Compound; Symmetry; Theory; Result
Li6Fe5O12; C2; r2SCAN+U; conventional cell volume (Z = 2) 417.2 Å³
PtPdSe4; P2_1/c; optB88-vdW; "unit cell volume (Z = 2) 278.8 Å³; volume per atom 23.24 Å³"
LaPb2; I4_1/amd; r2SCAN+rVV10; unit-cell volume (Z = 4) 397.9 Å³
CsLaTe2; R-3m; r2SCAN+rVV10; cell volume V (hexagonal axes, 12 atoms) 514.3 Å³
C4F12O5Sb2; C2/c; rVV10; "cell volume (Z = 4) 1300 Å³; volume per atom 14.13 Å³"
Ag3SiP7; P2_1/m; LDA; "unit cell volume 392.7 Å³; number of formula units Z 2; volume per atom 17.85 Å³"
Si5Ge6C; P3m1; MS2; "volume of the conventional unit cell 239.3 Å³; number of atoms in the cell 12; volume per atom 19.94 Å³"
Hf3TeS5; P31m; rev-vdW-DF2; "unit cell volume 215.1 Å³; number of atoms in the cell 9"
LaThSiO4N; P2_1/c; r2SCAN; "cell volume V 464.3 Å³; number of atoms in the cell 32; volume per atom 14.51 Å³"
MgPb2HgSe4; I-42m; LDA; "unit cell volume (16 atoms) 518.6 Å³; volume per atom 32.41 Å³"
LaSc2S4; Pnma; r2SCAN; "conventional cell volume (28 atoms) 593.9 Å³; volume per atom 21.21 Å³"
c-boron phosphide; -; PBE+D4; cell volume V (8 atoms) 90.88 Å³